r²SCAN gives RbTmO2 (space group R-3m) a unit cell volume (hexagonal axes, Z = 3) of 196.6 Å³. rev-vdW-DF2 gives Ca2HfZrSbP3 (space group Pm) a volume of the unit cell of 180.7 Å³ and a number of atoms in the cell of 8. GGA-PBEsol gives Hf2TaCu (space group P4/mmm) a unit cell volume (Z = 1) of 72.38 Å³ and a volume per atom of 18.09 Å³. HSE gives K2Li2GeS4 (space group P2/c) a unit cell volume (18 atoms) of 416.3 Å³. r²SCAN predicts that CaRuB4 (space group Pbam) has a unit cell volume (Z = 4) of 242.6 Å³. r²SCAN predicts that Nb3Cu2 (space group I4/mmm) has a cell volume of 156.5 Å³ and a number of formula units Z of 2. r²SCAN gives Y3PS2 (space group P-3m1) a unit cell volume of 130.4 Å³ and a number of atoms in the cell of 6. r²SCAN gives PrMgPt (space group P-62m) a cell volume V of 206.8 Å³ and a number of formula units Z of 3. r²SCAN gives CsBeSiH5 (space group P2_1/c) a conventional cell volume of 580.5 Å³, a number of atoms in the cell of 32 and a volume per atom of 18.14 Å³. HSE predicts that chalcopyrite zinc germanium diarsenide (space group I-42d) has a unit cell volume of 363.4 Å³ and a number of formula units Z of 4. TM predicts that YAgAuIn (space group I-4m2) has a unit cell volume of 163.5 Å³ and a number of atoms in the cell of 8. r²SCAN predicts that KZn2InSe4 (space group I222) has a cell volume (Z = 2) of 453.7 Å³.